We ran DFT (PBE) on Cr<sub>5</sub>TlTe<sub>8</sub> in C2/m and found that its magnetic moment per formula unit is 3.03 μB.
We ran HSE06 hybrid DFT on Lu<sub>3</sub>Sr<sub>4</sub>F<sub>17</sub> in R-3 and found that its magnetic moment is 0.00 μB per formula unit.
When PbMgY in I4/mmm is calculated with DFT (PBE), the magnetic moment per formula unit is 0.00 μB.
We ran HSEsol on K<sub>2</sub>Se<sub>3</sub> in Cmc2<sub>1</sub> and found that its magnetic moment per formula unit is 0.00 μB.
When Hf3Ti2Nb5O15N5 in P21 is calculated with HSE06 hybrid DFT, the net moment is 0.00 μB/formula unit.
We ran BEEF-vdW on GaInFe<sub>4</sub>N<sub>2</sub> in P-6m2 (remark: another spin order may be lower) and found that its total magnetic moment is 3.55 μB per formula unit.
We ran HSE06 hybrid DFT on MoY<sub>2</sub>N<sub>4</sub> in Pnma and found that its magnetic moment per formula unit is 0.00 μB.
We ran r2SCAN meta-GGA on Nb<sub>2</sub>YRb<sub>2</sub>CsO<sub>8</sub> in P-3m1 and found that its total spin moment is 0.00 μB/formula unit.
When Cs4MnCoS4 in I222 is calculated with DFT (PBE) (remark: another spin order may be lower), the total moment μ<sub>tot</sub> is 8.0 μB per formula unit.
When TiV5W3Ag in P4/nmm is calculated with r2SCAN meta-GGA, the total spin moment is 0.00 μB per formula unit.
We ran CAM-B3LYP on AlInCoSe<sub>4</sub> in I-4 (remark: another spin order may be lower) and found that its total magnetic moment is 3.00 μB/formula unit.
We ran r2SCAN meta-GGA on LaHgBi2 in P4/nmm and found that its total spin moment is 0.00 μB per formula unit.
When HfNbO4 in C2/m is calculated with r2SCAN meta-GGA, the net magnetic moment is 0.00 μB per formula unit.
When Na2MnAlH6 in Fm-3m is calculated with r2SCAN meta-GGA, the net magnetic moment per f.u. is 0.00 μ_B.
We ran r²SCAN+rVV10 on Li<sub>2</sub>N<sub>8</sub>H<sub>24</sub>Te<sub>2</sub> in P-1 and found that its net moment is 0.00 μB/formula unit.
When Mn4InAlC2 in P-6m2 is calculated with r2SCAN meta-GGA (remark: other calculations of this phase find no net moment), the total moment μ<sub>tot</sub> is 9.79 μB per formula unit.
When CoF2 in P42/mnm is calculated with DFT (PBE) (remark: not the ground state), the magnetic moment is 3.0 μB per formula unit.
We ran r2SCAN meta-GGA on BiTlS<sub>2</sub> in R-3m and found that its magnetic moment per formula unit is 0.00 μB.
We ran HISS on Ta3Fe3Ni3AlGa2 in Imm2 (remark: another spin order may be lower) and found that its total magnetic moment is 6.0 μB/formula unit.
We ran r²SCAN+rVV10 on PuMgNa<sub>2</sub>Cl<sub>8</sub> in P2/m and found that its net magnetic moment is 4.00 μB per formula unit.
When CsCu3O2 in P-3m1 is calculated with HSE06 hybrid DFT, the net magnetic moment is 0.00 μB/formula unit.
We ran HSE06 hybrid DFT on BiPb<sub>6</sub>TlCs<sub>8</sub>O<sub>12</sub> in P1 and found that its magnetic moment is 0.00 μB per formula unit.
When GaCoFe<sub>2</sub> in F-43m is calculated with DFT (PBE), the total spin moment is 5.30 μB/formula unit.
When NaBiS2 in Fdd2 is calculated with HSE06+D3, the net moment is 0.00 μB/formula unit.
We ran r²SCAN+D4 on C<sub>6</sub>O<sub>2</sub>F<sub>4</sub> in P2<sub>1</sub>/c and found that its magnetic moment is 0.00 μB per formula unit.
We ran r2SCAN meta-GGA on LuNi4BeSb in F-43m and found that its magnetic moment is 0.76 μB per formula unit.
When MoAu8 in I4/mmm is calculated with vdW-DF-cx (remark: another spin order may be lower), the net moment per formula unit is 1.71 μB.
We ran r2SCAN meta-GGA on spinel MgLu<sub>2</sub>S<sub>4</sub> and found that its total spin moment per formula unit is 0.00 μB.
We ran r²SCAN+rVV10 on Cu3HgI3 in C2/m and found that its total spin moment is 0.00 μB/formula unit.
When Zr<sub>2</sub>La<sub>3</sub>SbSe<sub>2</sub> in P4/mmm is calculated with DFT (PBE), the net magnetic moment is 0.00 μB per formula unit.
When AlTi<sub>3</sub> in Pm-3n is calculated with r2SCAN meta-GGA, the total magnetic moment per formula unit is 0.7 μB.
We ran r2SCAN meta-GGA on Nb<sub>8</sub>BaO<sub>14</sub> in Pbam and found that its net moment is 0.00 μB/formula unit.